Simulation summary

W₇Ta in Pm3̄, #200 by PBEsol → lowest optical phonon at the zone centre (negative if imaginary) 97.73 cm⁻¹, electron-phonon coupling constant λ 0.314, electrons' mean free path at 300 K 7.932 nm
Ga2PAs in Pmn21, (100) surface, 7.9 Å film by PBE+D3(BJ) → surface electron affinity 3.7 eV
ScCuS2 in P3m1, +0.8% uniaxial strain along [0001] by PBEsol → hole mass (harmonic mean over directions) 0.403 m_e, energy relative to the unstrained cell 0.403 meV/atom, uniaxial stress, positive in tension 1.051 GPa
NdBO₃ (neodymium orthoborate) in R3̄c, #167 by r2SCAN → energy of formation -3.2 eV/atom
HfCoCuAl₄ in P4/mmm, #123, spin-paired calculation by r2SCAN → volume 15 Å³/atom
Tl₂HgBr₄ in P4/mmm, #123 by r2SCAN, of the electrons alone → birefringence 0.125, refractive index 2.362
Na2Ti2O5 in C2/m by r2SCAN → net moment 0.0 μB/atom
NiVO₃ in P1̄, #2 by r2SCAN+U → magnetisation 0.00 T